Task: estimate the r2SCAN meta-GGA result for Pd12Tl4B (Cmmm).
Answer: unit cell volume (34 atoms) 546.4 Å³

Task: estimate the DFT (PBE) result for Pb6Se5Te (P3m1).
Answer: unit cell volume 454.9 Å³, number of atoms in the cell 12 and volume per atom 37.91 Å³

Task: estimate the PET-OMAD-S (machine-learned potential) result for AuInPd2 (Pmm2).
Answer: unit-cell volume (4 atoms) 65.68 Å³

Task: estimate the PBEsol+D3(BJ) result for Ca2SnO4 (Pbam).
Answer: conventional cell volume (Z = 2) 178.8 Å³

Task: estimate the DFT (PBEsol) result for Cs2NaLiH4O4 (Cm).
Answer: unit cell volume (24 atoms) 397.6 Å³

Q: What does DFT (PBEsol) give for Zr5Ge3 (P63/mcm)?
A: The volume of the conventional unit cell is 309.1 Å³ and the number of formula units Z is 2.

Q: What does HSE06 hybrid DFT give for CuCd2GaS4 (I-4)?
A: The unit cell volume is 351.8 Å³ and the number of atoms in the cell is 16.

Task: estimate the r2SCAN meta-GGA result for CdBeSeTe (R3m).
Answer: volume of the conventional unit cell (hexagonal axes) 308.8 Å³ and number of formula units Z 3

Q: What does CHGNet 0.3.0 (machine-learned potential) give for AlB2-type TaB2 (P6/mmm)?
A: The volume of the conventional unit cell (3 atoms) is 27.86 Å³.

Q: What does mBEEF give for CaSbO3 (R-3)?
A: The unit cell volume (hexagonal axes) is 414.4 Å³ and the number of formula units Z is 6.

Task: estimate the BLYP result for Co2Al5 (P63/mmc).
Answer: conventional cell volume 399.6 Å³ and number of atoms in the cell 28

Q: What does r2SCAN meta-GGA give for HfTaN (Pm)?
A: The volume of the unit cell is 169.7 Å³, the number of formula units Z is 4 and the volume per atom is 14.14 Å³.